Q: What does DFT (r2SCAN) give for Zn(IO3)2·2H2O (P-1)?
A: The electronic permittivity by r2SCAN is 3.52.

Q: What does DFT (r2SCAN) give for Mg4ZnO5 (C2/m)?
A: The electronic permittivity by r2SCAN is 3.27.

Q: What does DFT (r2SCAN) give for CaCuInTe3 (Cm)?
A: The electronic permittivity by r2SCAN is 7.89.

Task: estimate the DFT (r2SCAN) result for lithium pyroarsenate (P-1).
Answer: electronic permittivity by r2SCAN 2.62